DFT (r2SCAN) predicts that cubic Ag$_{5}$Ca (space group No. 216) has a reflectance (450 nm) of 66 %, a reflectance (550 nm) of 74 %, a reflectance (633 nm) of 78 % and a reflectance (650 nm) of 79 %.
DFT (r2SCAN) predicts that LaZn2InAl (space group I-4m2) has a reflectance (450 nm) of 58 %, a reflectance (550 nm) of 57 %, a reflectance (633 nm) of 57 % and a reflectance (650 nm) of 57 %.
DFT (r2SCAN) predicts that orthorhombic Zr$_{2}$Hf (space group No. 63) has a reflectance (450 nm) of 60 %, a reflectance (550 nm) of 62 %, a reflectance (633 nm) of 60 % and a reflectance (650 nm) of 60 %.
DFT (r2SCAN) predicts that BaCa3Mg8 (space group R3m) has a reflectance (450 nm) of 52 %, a reflectance (550 nm) of 76 %, a reflectance (633 nm) of 82 % and a reflectance (650 nm) of 82 %.
DFT (r2SCAN) gives RuRhZnGe (space group F-43m) a reflectance (450 nm) of 50 %, a reflectance (550 nm) of 50 %, a reflectance (633 nm) of 44 % and a reflectance (650 nm) of 43 %.
DFT (r2SCAN) predicts that La2PtAu (space group Pmc21) has a reflectance (450 nm) of 40 %, a reflectance (550 nm) of 43 %, a reflectance (633 nm) of 51 % and a reflectance (650 nm) of 53 %.
DFT (r2SCAN) predicts that tetragonal AuAgPdCa (space group No. 119) has a reflectance (450 nm) of 43 %, a reflectance (550 nm) of 48 %, a reflectance (633 nm) of 58 % and a reflectance (650 nm) of 60 %.
r2SCAN+rVV10 predicts that tetragonal Ag$_{5}$NaCl$_{8}$ (space group No. 82) has a reflectance (450 nm) of 6 %, a reflectance (550 nm) of 7 %, a reflectance (633 nm) of 4 % and a reflectance (650 nm) of 5 %.
DFT (r2SCAN) gives CaPdPt2B (space group P4/mmm) a reflectance (450 nm) of 52 %, a reflectance (550 nm) of 58 %, a reflectance (633 nm) of 51 % and a reflectance (650 nm) of 50 %.
DFT (r2SCAN) predicts that tetragonal SnIrSc$_{2}$ (space group No. 123) has a reflectance (450 nm) of 52 %, a reflectance (550 nm) of 51 %, a reflectance (633 nm) of 50 % and a reflectance (650 nm) of 51 %.
DFT (r2SCAN) predicts that monoclinic AuPdBa$_{2}$ (space group No. 11) has a reflectance (450 nm) of 42 %, a reflectance (550 nm) of 42 %, a reflectance (633 nm) of 44 % and a reflectance (650 nm) of 44 %.
DFT (r2SCAN) predicts that Hf6PdTe2 (space group P-62m) has a reflectance (450 nm) of 49 %, a reflectance (550 nm) of 51 %, a reflectance (633 nm) of 56 % and a reflectance (650 nm) of 58 %.
DFT (r2SCAN) gives tetragonal TaTiGe$_{2}$As$_{2}$ (space group No. 99) a reflectance (450 nm) of 51 %, a reflectance (550 nm) of 48 %, a reflectance (633 nm) of 48 % and a reflectance (650 nm) of 47 %.
DFT (r2SCAN) gives tetragonal Sn (space group No. 141) a reflectance (450 nm) of 88 %, a reflectance (550 nm) of 85 %, a reflectance (633 nm) of 86 % and a reflectance (650 nm) of 86 %.
DFT (r2SCAN) predicts that tetragonal AlRh$_{2}$Ca (space group No. 123) has a reflectance (450 nm) of 49 %, a reflectance (550 nm) of 58 %, a reflectance (633 nm) of 60 % and a reflectance (650 nm) of 59 %.
DFT (r2SCAN) gives orthorhombic CuPtLa$_{2}$ (space group No. 26) a reflectance (450 nm) of 40 %, a reflectance (550 nm) of 52 %, a reflectance (633 nm) of 53 % and a reflectance (650 nm) of 54 %.
DFT (r2SCAN) predicts that orthorhombic PtPd$_{2}$Fe$_{3}$ (space group No. 65) has a reflectance (450 nm) of 57 %, a reflectance (550 nm) of 61 %, a reflectance (633 nm) of 63 % and a reflectance (650 nm) of 63 %.
DFT (r2SCAN) predicts that tetragonal GaPt$_{9}$Mg$_{2}$ (space group No. 123) has a reflectance (450 nm) of 64 %, a reflectance (550 nm) of 65 %, a reflectance (633 nm) of 57 % and a reflectance (650 nm) of 57 %.
DFT (r2SCAN) gives trigonal CaBa$_{3}$Te$_{2}$O$_{9}$ (space group No. 164) a reflectance (450 nm) of 8 %, a reflectance (550 nm) of 6 %, a reflectance (633 nm) of 17 % and a reflectance (650 nm) of 20 %.
DFT (r2SCAN) gives tetragonal CuTiZr (space group No. 107) a reflectance (450 nm) of 64 %, a reflectance (550 nm) of 63 %, a reflectance (633 nm) of 59 % and a reflectance (650 nm) of 59 %.
DFT (r2SCAN) predicts that hexagonal MoZr$_{6}$Te$_{2}$ (space group No. 189) has a reflectance (450 nm) of 51 %, a reflectance (550 nm) of 52 %, a reflectance (633 nm) of 57 % and a reflectance (650 nm) of 57 %.
DFT (r2SCAN) gives trigonal In$_{7}$ZnAg$_{4}$ (space group No. 164) a reflectance (450 nm) of 83 %, a reflectance (550 nm) of 83 %, a reflectance (633 nm) of 82 % and a reflectance (650 nm) of 82 %.
DFT (r2SCAN) gives tetragonal SnRh$_{2}$LaP (space group No. 129) a reflectance (450 nm) of 43 %, a reflectance (550 nm) of 47 %, a reflectance (633 nm) of 48 % and a reflectance (650 nm) of 49 %.
DFT (r2SCAN) gives orthorhombic Ga$_{4}$NiYb (space group No. 63) a reflectance (450 nm) of 62 %, a reflectance (550 nm) of 62 %, a reflectance (633 nm) of 63 % and a reflectance (650 nm) of 64 %.
DFT (r2SCAN) gives monoclinic GaIn$_{4}$Ag$_{2}$ (space group No. 12) a reflectance (450 nm) of 80 %, a reflectance (550 nm) of 82 %, a reflectance (633 nm) of 82 % and a reflectance (650 nm) of 82 %.
DFT (r2SCAN) gives Ca2MgPd5Ga2 (space group P4/mbm) a reflectance (450 nm) of 54 %, a reflectance (550 nm) of 60 %, a reflectance (633 nm) of 62 % and a reflectance (650 nm) of 64 %.
r2SCAN+rVV10 gives cubic RuLa$_{3}$Br$_{3}$ (space group No. 214) a reflectance (450 nm) of 27 %, a reflectance (550 nm) of 33 %, a reflectance (633 nm) of 29 % and a reflectance (650 nm) of 29 %.
DFT (r2SCAN) predicts that hexagonal Zn$_{6}$Zr$_{2}$Ca (space group No. 191) has a reflectance (450 nm) of 45 %, a reflectance (550 nm) of 50 %, a reflectance (633 nm) of 56 % and a reflectance (650 nm) of 57 %.
DFT (r2SCAN) predicts that monoclinic Bi$_{2}$Ga$_{2}$In$_{7}$ (space group No. 12) has a reflectance (450 nm) of 84 %, a reflectance (550 nm) of 84 %, a reflectance (633 nm) of 84 % and a reflectance (650 nm) of 84 %.
DFT (r2SCAN) predicts that cubic ZnRhSc$_{4}$ (space group No. 216) has a reflectance (450 nm) of 48 %, a reflectance (550 nm) of 61 %, a reflectance (633 nm) of 56 % and a reflectance (650 nm) of 55 %.
DFT (r2SCAN) gives tetragonal Sn$_{2}$GaNb$_{5}$ (space group No. 140) a reflectance (450 nm) of 49 %, a reflectance (550 nm) of 53 %, a reflectance (633 nm) of 54 % and a reflectance (650 nm) of 54 %.
DFT (r2SCAN) gives monoclinic PtNiZr$_{2}$ (space group No. 11) a reflectance (450 nm) of 50 %, a reflectance (550 nm) of 52 %, a reflectance (633 nm) of 53 % and a reflectance (650 nm) of 53 %.